Simulation summary

At the r2SCAN meta-GGA level, orthorhombic V<sub>4</sub>SiC<sub>2</sub>(100) surface (Cmcm) (outermost layer V<sub>4</sub>SiC<sub>2</sub>, subsurface V<sub>4</sub>SiC<sub>2</sub>) shows a surface formation energy of 3.27 J m⁻².